Calculated properties

crystal; symmetry; theory; unit cell volume [Å³]; number of atoms in the cell
rocksalt ScS; Fm-3m; RPBE; 146.5; 8